{"compound": "Sr3Ag2Zn2", "space_group": "C2/m", "method": "r2SCAN", "V_zz at the Ag nucleus [×10²¹ V/m²]": -5.74, "Ag-site field-gradient asymmetry parameter": 0.98, "V_zz at the Zn nucleus [×10²¹ V/m²]": 4.30, "Zn-site field-gradient asymmetry parameter": 0.66, "abs(C_Q) for Zn [MHz]": 12.7, "highest pure quadrupole resonance frequency of zinc [MHz]": 3.55}
{"compound": "Nb₂RuAu", "space_group": "P4/mmm, #123", "method": "r2SCAN", "V_zz at the Nb nucleus [×10²¹ V/m²]": 1.76, "Nb-site field-gradient asymmetry parameter": 0.00, "abs(C_Q) for Nb [MHz]": 13.6, "highest pure quadrupole resonance frequency of niobium [MHz]": 2.27, "V_zz at the Ru nucleus [×10²¹ V/m²]": 7.55, "Ru-site field-gradient asymmetry parameter": 0.00}